Cu5Zn2 (No. 15) / r2SCAN / DOS at EF: 0.24 per eV per atom
Ca3Al2Sb4 (No. 58) / r2SCAN+rVV10 / bulk modulus divided by modulus of rigidity: 1.60 / longitudinal sound velocity vL: 4.36 km s⁻¹ / vt: 2.55 km s⁻¹ / average elastic wave velocity vm: 2.82 km s⁻¹ / characteristic Debye temperature Θ: 274 K / glass limit of κ_lat: 0.56 W/(m·K)
Sr2CaSiO (P4/mmm) / r2SCAN / principal EFG component Vzz at the Sr site: -6.91 ×10²¹ V/m² / asymmetry parameter of the electric field gradient at Sr: 0.03 / abs(CQ) for Sr: 51.0 MHz / highest NQR transition frequency for Sr: 8.50 MHz / principal EFG component Vzz at the Ca site: -4.82 ×10²¹ V/m² / asymmetry parameter of the electric field gradient at Ca: 0.00
InAl2BP4 (R3m) / LDA / computed band gap: 0.35 eV
Pr2Mn3Sb4S12 (No. 2) / r2SCAN / effective mass of holes in a direction inclined at 8° to [1−10]: 1.6 mₑ / hole band mass in a direction inclined at 4° to [001]: 3.4 mₑ / hole effective mass at 27 degrees from the direction perpendicular to the bc plane: 14 mₑ
Mg2ScSe3 (No. 12) / r2SCAN / crystallographic density Dx: 4.38 g/cc
Bi6MgO8(SO4)2 (C2) / r2SCAN / electron effective mass me* at 5° from the (001) normal: 0.46 mₑ / electron effective mass me* along the b direction: 0.49 mₑ / electron m* at 5° relative to the a axis: 2.5 mₑ
Rh4Si3P (Pm) / r2SCAN / DOS at EF: 0.17 per eV per atom
Ba2Al3Si (111) surface (No. 25) / RPBE / oxygen adsorption energy calculated with the RPBE functional: -2.099 eV
Co3FeO8 (No. 9) / r2SCAN+U / electron band mass: 4.90 mₑ
Ba2Sc2Bi2As (No. 139) / r2SCAN+rVV10 / reflection dip wavelength λ_dip: 400 nm / reflectivity at the dip: 37 %
Ge3P4 (No. 215) / r2SCAN / αe: 0.076 / polaron binding energy for electrons: 3.0 meV / electron-polaron mass m_pol: 0.31 mₑ / Frohlich coupling strength for holes: 0.089 / polaron binding energy for holes: 3.5 meV / hole effective mass including the polaron correction: 0.35 mₑ
CaCl2·2H2O (No. 60) / HSE06 / high-frequency relative permittivity: 2.42 / refractive index n: 1.56 / optical anisotropy Δn: 0.008 / electronic zero-frequency reflectivity R(0): 0.047 / electronic polarizability: 9.72 Å³ per formula unit
2H-lanthanum(II) bromide / the RPA on parting layers (on PBEsol's orbitals, with r2SCAN+rVV10's spacing and relaxation) / RPA exfoliation energy: 10.7 meV/Å²
InB3N4 (Cm) / PBEsol (remark: doubtful) / harmonic average of the effective mass of holes over crystal directions: 0.928 mₑ
Ca2EuV2O8 (R-3m) / r2SCAN / principal EFG component Vzz at the Ca site: -5.77 ×10²¹ V/m² / asymmetry parameter of the electric field gradient at Ca: 0.00 / abs(CQ) for Ca: 5.70 MHz / highest NQR transition frequency for Ca: 1.22 MHz / principal EFG component Vzz at the Eu site: -27.6 ×10²¹ V/m² / asymmetry parameter of the electric field gradient at Eu: 0.00
Rb2MnAlSe4 (No. 70) / r2SCAN+rVV10 / E_form: -1.16 eV atom⁻¹
Zr3ZnN (No. 63) / r2SCAN / superconducting pairing gap: 0.23 meV / superconducting gap spread: 62 % / London penetration length: 74 nm / ξ: 190 nm / phonon-enhanced Sommerfeld coefficient: 12 mJ/(K² mol of formula units) / spin-summed density of states at the Fermi energy: 0.69 per eV per atom
SnSbBS4 (No. 4) / r2SCAN+rVV10 and r2SCAN / αe: 1.73 / polaron binding energy for electrons: 36 meV / electron-polaron mass m_pol: 0.74 mₑ / Frohlich coupling strength for holes: 2.88 / polaron binding energy for holes: 62 meV / hole effective mass including the polaron correction: 2.6 mₑ
Pt (100) [Fm-3m]/HfZrO4 (101) [P-1] [baddeleyite (-101)] junction / r2SCAN+rVV10 (remark: this method failed a lab check: work of separation) / work of interfacial separation: 1.63 J/m^2
Ba2B4Se13 (No. 14), F-for-Se substitution (FSe), Wyckoff site 4e at 0.46, 0.23, 0.94, growth conditions giving the lowest defect formation energy / r2SCAN with HSE06 band edges / formation energy with the Fermi level at midgap: 0.87 eV
BaV(PO4)2 (C2/m), at 600 K / r2SCAN+U / κL ∥ a (within one 100 nm grain): 1.4 W/(m·K) / intragranular κ_lat along the b axis (grain size 100 nm): 2.0 W/(m·K) / lattice thermal conductivity κL of an individual 100 nm crystallite along the c axis: 0.97 W/(m·K)
MnFe3Al4 (112) surface (No. 139) / r2SCAN / E_vac − EF: 4.40 eV
Bi2TeSe2 (No. 160), valence-band holes / r2SCAN with spin–orbit coupling (remark: The undoped crystal's own electrons and holes change the coefficient by 10 μV/K or more up to 10¹⁸ per cm³ at 300 K, up to 10¹⁹ at 600 K and up to 10²⁰ at 900 K, and the second set's often at heavier doping and lower temperature too. Those values, of which some even have their sign reversed, hang on the gap, and on giving electrons and holes the same relaxation time. r2SCAN usually makes a gap too narrow. HSE06 gives these bands a gap of 0.05 eV) / S (300 K, doping 1e+18 cm⁻³): 111 uV/K / S (300 K, doping 1e+19 cm⁻³): 219 uV/K / S (300 K, doping 1e+20 cm⁻³): 140 uV/K / S (300 K, doping 1e+21 cm⁻³): 39 uV/K
TaNbIr2Ge2 (No. 6) / r2SCAN shifted to the HSE06 gap / long-wavelength index of refraction: 4.01 / high-frequency relative permittivity: 16.1 / refractive index n (λ = 589 nm): 4.89 / Δn (long-wavelength limit): 0.002 / birefringence at 589 nm: 0.029 / photon energy at which the direct absorption coefficient reaches 1 μm⁻¹: 2.16 eV
VPtO4 (I41md) / HSE06 (remark: not the ground state) / lowest optical phonon frequency at Γ (imaginary shown as negative): 152.2 cm-1
ordered In0.5Ga0.5S (No. 160) / rev-vdW-DF2 / B0: 30 GPa
CsLiSbCl6 (No. 149) / r2SCAN+rVV10 shifted to the HSE06 gap / long-wavelength index of refraction: 1.82 / high-frequency relative permittivity: 3.30 / refractive index n (λ = 589 nm): 1.87 / Δn (long-wavelength limit): 0.020 / birefringence at 589 nm: 0.061 / photon energy at which the direct absorption coefficient reaches 1 μm⁻¹: 1.01 eV
TiIBr2 (No. 38) / r2SCAN+U+rVV10 / magnitude of ms(Ti) with SOC: 0.82 μB
Ag3F4 (P63/m) / r2SCAN / rms atomic displacement of silver per Cartesian direction at 0 K: 0.050 angstrom / rms atomic displacement of fluorine per Cartesian direction at 0 K: 0.080 angstrom
WMo3SSe7 (P3m1), at 1.5 GPa / HSE06+D3(BJ) / computed minimum direct band gap: 1.470 eV
β-trisilicon tetranitride (No. 176), Ge–Ti defect pair (GeSi–TiSi) / PBE0 (remark: Ge_Si–Ti_Si(-3) has rearranged away from the named sites; some electrons of Ge_Si–Ti_Si(-3) may be the host's own) / (3−/−) thermodynamic transition level above the valence band edge: 5.40 eV